DFT results

With PET-OMat-S (machine-learned potential), we obtain for AuCuSb2 in P-3m1 a unit cell volume (Z = 1) of 88.29 Å³.

With r2SCAN, we obtain for CdNiAlO4 in C2/c a unit cell volume (28 atoms) of 298.5 Å³ and a volume per atom of 10.66 Å³.

Calculations on HfSTe in P2/m with rev-vdW-DF2 yield a unit cell volume (Z = 2) of 156.5 Å³.

With CHGNet 0.3.0 (machine-learned potential), we obtain for CrSi2-type NbGe2 a unit cell volume of 148.8 Å³ and a number of formula units Z of 3.

Calculations on TiFe6Ge6 in Immm with r2SCAN yield a unit cell volume of 354.3 Å³ and a number of formula units Z of 2.

Calculations on Ti2AgZn in P4mm with r2SCAN yield a unit cell volume of 65.16 Å³ and a number of atoms in the cell of 4.

With r²SCAN+rVV10, we obtain for chalcopyrite MgGeP2 a unit cell volume (16 atoms) of 349.8 Å³.

With PBE, we obtain for YAH (YAlO3) a unit cell volume of 120.0 Å³ and a number of atoms in the cell of 10.